DFT results

We ran MACE-MPA-0 (machine-learned potential) on Mg5Hg3 (Cmmm) and found that its unit-cell volume (16 atoms) is 344.3 Å³.